Simulation summary

IrSi3 (space group P63mc) was studied in HSE06+D3, where its total spin moment equals 0.00 μB per formula unit.
Within r²SCAN+U, sodium cuprate(III) (space group C2/m, No. 12) is found to have a net moment per formula unit of 0.00 μB.